Calculated properties

DFT (LDA) predicts that wurtzite-kesterite ZnAg2SiS4 (-1.5% isotropic strain within the (010) plane) has an E_strain of 3.114 meV atom⁻¹ and a mean biaxial stress (tension positive) of -1.691 GPa.